First-principles data

Pt-Pd-In compound PtPd2In in #123; PBEsol+DMFT; largest lasting moment of a d shell in the paramagnet: 0.037 μB; largest instantaneous moment of a d shell: 0.712 μB
TiTaCoAl5 in P4/mmm; PBEsol+DMFT (remark: not the ground state); largest lasting moment of a d shell in the paramagnet: 0.950 μB; largest instantaneous moment of a d shell: 1.677 μB; mass enhancement of the quasiparticles: 1.620
Mn3Hg3S4Te2 in #156; PBEsol+DMFT; largest lasting moment of a d shell in the paramagnet: 4.581 μB; largest instantaneous moment of a d shell: 4.618 μB
CrPSe4 in #2, neutral vacant Se site (Va(Se)) (site 2 of 4), supercell of 36 atoms; PBEsol+DMFT; largest lasting moment of a d shell in the paramagnet: 3.314 μB; largest instantaneous moment of a d shell: 3.516 μB
C15 TaV2; PBEsol+DMFT; largest lasting moment of a d shell in the paramagnet: 0.202 μB; largest instantaneous moment of a d shell: 1.869 μB; mass enhancement of the quasiparticles: 1.164
Mn-Co compound Mn3Co5 in #25; PBEsol+DMFT; largest lasting moment of a d shell in the paramagnet: 0.621 μB; largest instantaneous moment of a d shell: 2.159 μB; mass enhancement of the quasiparticles: 1.643
MnPdAl2 in P4/mmm, neutral Al-on-Mn antisite, 32-atom cell; PBEsol+DMFT; largest lasting moment of a d shell in the paramagnet: 2.449 μB; largest instantaneous moment of a d shell: 2.904 μB
ordered Hf0.5Ti0.5O2 in #141, at the lattice parameters of HfSiO4; PBEsol+DMFT; largest lasting moment of a d shell in the paramagnet: 0.000 μB; largest instantaneous moment of a d shell: 1.251 μB
Ru-Pt compound RuPt2 in #139; PBEsol+DMFT; largest lasting moment of a d shell in the paramagnet: 0.295 μB; largest instantaneous moment of a d shell: 1.615 μB; mass enhancement of the quasiparticles: 1.167
Fe3Si in Fm-3m, -3% uniaxial strain along [111]; PBEsol+DMFT; largest lasting moment of a d shell in the paramagnet: 2.275 μB; largest instantaneous moment of a d shell: 2.561 μB
NiSe2V2O10 in #2; PBEsol+DMFT; largest lasting moment of a d shell in the paramagnet: 1.776 μB; largest instantaneous moment of a d shell: 1.848 μB
Fe-Ni-Pt compound Fe2Ni3Pt in #123; PBEsol+DMFT; largest lasting moment of a d shell in the paramagnet: 2.331 μB; largest instantaneous moment of a d shell: 2.648 μB